DFT results

1. rhombohedral strontium lead hydride (SrPbH$_6$) (space group R-3): GGA-PBEsol unit cell volume (hexagonal axes, 24 atoms) 272.1 Å³